rubidium ferrite (RbFeO₂) (Pna2₁)
functional: r²SCAN+U
cell volume: 548.2 Å³
number of atoms in the cell: 32

LuIn₂GaO₆ (P6̄m2)
functional: rVV10
unit cell volume: 133.7 Å³
number of atoms in the cell: 10